Computed values

With r²SCAN, we obtain for melilite-type Sr$_2$ZnGe$_2$OS$_6$ (remark: signs depend on the cell's orientation) a SHG tensor component d$_{14}$ of -0.62 pm/V. With r²SCAN, we obtain for NaNiIO6 [P312] (remark: signs depend on the cell's orientation) a SHG tensor component d$_{22}$ of 14.6 pm/V.